First-principles data

Calculations on copper iridium oxide (CuIrO4) (Cmmm, #65) with r2SCAN meta-GGA yield a net magnetic moment μ of 0.00 μB per atom.